Simulation summary

## hexagonal Ge2 Ta1 [No. 180]
r²SCAN results
phonon energy at which the cumulative resistivity at 77 K reaches 50% of its total: 14 meV

## Ta3Ru5B2 [P4/mbm]
HSE06 with spin–orbit coupling results
ratio of electrical conductivity to relaxation time at 300 K without doping: 170 ×10¹⁸ per Ω m s
ratio of electrical conductivity to relaxation time at 600 K without doping: 170 ×10¹⁸ per Ω m s
ratio of electrical conductivity to relaxation time at 900 K without doping: 170 ×10¹⁸ per Ω m s

## monoclinic Ca1 Ge2 O6 Zn1 [No. 15]
r²SCAN results
single-axis rms displacement u_rms (Ca, 298 K): 0.088 Å
single-axis rms displacement u_rms (Zn, 298 K): 0.091 Å
single-axis rms displacement u_rms (Ge, 298 K): 0.074 Å
single-axis rms displacement u_rms (O, 298 K): 0.097 Å

## tetragonal CHN
PET-OMat-S+D3(BJ) (machine-learned potential) results
remark: without LO-TO splitting
highest optical phonon frequency at Γ: 3126 1/cm

## In2GeTe4 [I-42m], holes
r2SCAN with spin–orbit coupling results
remark: The undoped crystal's own electrons and holes change the coefficient by 10 μV/K or more up to 10¹⁹ per cm³ at 300 K, up to 10²⁰ at 600 K and up to 10²⁰ at 900 K, and the second set's often at heavier doping and lower temperature too. Those values, of which some even have their sign reversed, hang on the gap, and on giving electrons and holes the same relaxation time. r2SCAN usually makes a gap too narrow. HSE06 gives these bands a gap of 0.29 eV
peak τ-scaled power factor σS²/τ at 300 K: 15 ×10¹⁰ W/(m K² s)
peak τ-scaled power factor σS²/τ at 600 K: 31 ×10¹⁰ W/(m K² s)
peak τ-scaled power factor σS²/τ at 900 K: 39 ×10¹⁰ W/(m K² s)

## cubic Ag1 Cu4 La1 [No. 216]
r²SCAN results
mean La Bader volume: 19.4 Å^3
mean Cu Bader volume: 14.2 Å^3
mean Ag Bader volume: 19.5 Å^3

## rhombohedral La1 Li1 S1 Te1 [No. 166], +0.75% (10-10) biaxial strain
r2SCAN+SOC results
calculated electronic band gap: 2.26 eV

## I-42d MgGeP2(001) on P-4m2 InGaP2(001) [zincblende (100)]
r2SCAN+rVV10 with HSE06 band edges results
remark: not checked against measurements
valence band offset ΔEv (positive if lower in InGaP2): -0.31 eV
conduction band offset ΔEc (positive if lower in InGaP2): 0.00 eV

## MgZn7O8 [P3m1], interstitial O
r2SCAN with HSE06 band edges results
remark: further charges may be stable
PL band width W(300 K) for electron capture by the +1 state: 0.39 eV

## Ag2GaAlTe4 [I-4]
r2SCAN+rVV10 results
4d-projected electron count per Ag site in the occupied bands: 9.9
DOS-weighted average of E − E_VBM over occupied Ag 4d states: -3.84 eV
4s-projected electron count per Ga site in the occupied bands: 1.2
DOS-weighted average of E − E_VBM over occupied Ga 4s states: -7.27 eV
4p-projected electron count per Ga site in the occupied bands: 1.9
3p-projected electron count per Al site in the occupied bands: 1.8

## tetragonal Hf1 Ru6 Ta1 [No. 123]
PBEsol results
enthalpy of formation: -0.17 eV/atom

## Ni4AuAgIn6 [P2/m]
r²SCAN results
DOS near EF (about ±0.4 eV): 0.440 states/eV per atom

## C11H18N2O2 [P-1]
r2SCAN with spin–orbit coupling results
hole-band spin splitting: 0.00 meV
valence-band spin-splitting constant: 0.00 eV Å
conduction-band spin splitting: 0.00 meV
coefficient α of the linear-in-k spin splitting in the conduction band: 0.00 eV Å

## triclinic La4 O12 Zr3 [No. 2], hole carriers
HSE06 with spin–orbit coupling results
thermoelectric power at 300 K and a carrier density of 1e+18 cm⁻³: 739 μV/K
thermoelectric power at 300 K and a carrier density of 1e+19 cm⁻³: 541 μV/K
thermoelectric power at 300 K and a carrier density of 1e+20 cm⁻³: 344 μV/K
thermoelectric power at 300 K and a carrier density of 1e+21 cm⁻³: 153 μV/K

## hexagonal In3 Mg2 Pd3 [No. 193]
r²SCAN results
density of states at the Fermi level: 0.22 per eV per atom

## rhombohedral B2 K2 O6 Zr1 [No. 166]
r²SCAN results
first-neighbor distance r(B–O): 1.38 Å
first-neighbor distance r(Zr–O): 2.09 Å
first-neighbor distance r(K–O): 2.80 Å